* ZnCrN2 (space group Pna21): r²SCAN vibrational free energy (50 K) 69 meV/atom, vibrational free energy (100 K) 68 meV/atom, vibrational free energy (200 K) 60 meV/atom, vibrational free energy (298 K) 44 meV/atom, vibrational free energy (600 K) -39 meV/atom, vibrational free energy (1000 K) -204 meV/atom
* C3H9Al3NO14P3 (space group Cc): r2SCAN+rVV10 nearest neighbours (H–O) 0.97 Å, nearest neighbours (H–C) 1.09 Å, nearest neighbours (C–O) 1.26 Å, nearest neighbours (N–C) 1.31 Å, nearest neighbours (P–O) 1.50 Å, nearest neighbours (Al–O) 1.71 Å
* LiSi2As3 (space group Cmc21): r2SCANh (remark: without LO-TO splitting) highest zone-center phonon frequency 415 cm⁻¹
* TiMo3Te8 (space group P-6m2), neutral Ti self-interstitial, simulation box of 36 atoms: rVV10 density of states within about 0.4 eV of the Fermi level 0.358 states/eV per atom